Simulation summary

r2SCAN+D4 run on C15 Cr2Zr in Fd-3m finished: cell volume V (Z = 8) = 393.1 Å³
MACE-MPA-0 (machine-learned potential) run on monoclinic S3TeZn4 in Cm finished: conventional cell volume = 359.0 Å³, number of formula units Z = 2
MACE-MPA-0 (machine-learned potential) run on orthorhombic lead tin titanium oxide Pb2SnTiO6 in Imm2 finished: unit cell volume = 272.7 Å³, number of formula units Z = 2, volume per atom = 13.63 Å³
r2SCAN+D3(BJ) run on orthorhombic barium sulfide BaS2 in Immm finished: conventional cell volume (Z = 2) = 182.2 Å³
r²SCAN run on LaFeSn in P4/nmm finished: conventional cell volume = 153.0 Å³, number of formula units Z = 2
r2SCAN+rVV10 run on tetragonal Ag8B7GdHg16Se32 in P-4 finished: conventional cell volume (Z = 1) = 1558 Å³
PBE0 run on tetragonal GeSb4SiZn2 in I-4 finished: cell volume = 448.1 Å³, number of formula units Z = 2
SevenNet-0 (machine-learned potential) run on orthorhombic Ag2F5H2 in Immm finished: conventional cell volume = 244.7 Å³, number of formula units Z = 2